First-principles data

1. (10-12) ScZr2N3 surface (#164), ScZr2N3-terminated, with ScZr2N3 beneath: r2SCAN outer atoms move out from slab middle (N) 0.01 Å, outer atoms move out from slab middle (Zr) -0.11 Å, outer atoms move out from slab middle (Sc) -0.09 Å
2. Ce6Mg23Ge (#225): r2SCAN field gradient Vzz (Ge) 0.01 ×10²¹ V/m²